DFT results

| Formula | Symmetry | Theory | Result |
|---|---|---|---|
| NdVO4 | I41/amd | optB88-vdW | conventional cell volume (24 atoms) 351.6 Å³ |
| SnGeSi<sub>2</sub> | I-42d | r²SCAN | conventional cell volume 385.9 Å³; number of formula units Z 4; volume per atom 24.12 Å³ |
| nickel metaphosphate | C2/m | HSE | conventional cell volume (Z = 2) 231.9 Å³ |
| POI<sub>3</sub> | Pmn2<sub>1</sub> | HSE06+D3 | conventional cell volume 409.4 Å³; number of formula units Z 2 |
| hcp lanthanum | P6<sub>3</sub>/mmc | GGA-PBE | conventional cell volume (2 atoms) 75.38 Å³ |
| In2O3 | Cmcm | GGA-PBEsol | conventional cell volume (20 atoms) 237.7 Å³; volume per atom 11.88 Å³ |
| Ag<sub>2</sub>CdGeS<sub>4</sub> | I-42m | PET-MAD-S 1.6+D3(BJ) (machine-learned potential) | conventional cell volume (Z = 2) 361.4 Å³ |
| In2SrF4 | I4/mmm | LDA | conventional cell volume (Z = 2) 238.2 Å³; volume per atom 17.01 Å³ |